r2SCAN+rVV10 predicts that orthorhombic Y2CaSe4 (Imma) (remark: without LO-TO splitting) has a highest zone-center phonon frequency of 239 cm-1. HISS predicts that hexagonal close-packed Al (+0.8% uniaxial strain along [0001]) (remark: without LO-TO splitting) has a highest zone-center phonon frequency of 309 cm-1. HSE06 hybrid DFT gives tetragonal ZnRhV (P4/nmm) (-3% biaxial strain in the (001) plane, other dimensions held) (remark: without LO-TO splitting) a highest zone-center phonon frequency of 396 cm-1. r2SCAN meta-GGA predicts that CaBi2B4O10 (P-1) (remark: without LO-TO splitting) has a highest zone-center phonon frequency of 1470 cm-1. HSE06 hybrid DFT predicts that CaTi2Ir2 (I4/mmm) (at 5 GPa) (remark: without LO-TO splitting) has a highest zone-center phonon frequency of 318 cm-1. HSE06 hybrid DFT gives orthorhombic Pb2PtCaO6 (Cmmm) (+4.5% uniaxial strain along [100], other dimensions held) (remark: without LO-TO splitting) a highest zone-center phonon frequency of 615 cm-1. DFT (PBEsol) predicts that tetragonal Zn3RuFe2 (P4/mmm) (remark: without LO-TO splitting) has a highest zone-center phonon frequency of 267 cm-1. PET-OMat-S (machine-learned potential) gives orthorhombic Li2GeSe3 (Imm2) (remark: without LO-TO splitting) a highest zone-center phonon frequency of 344 cm-1.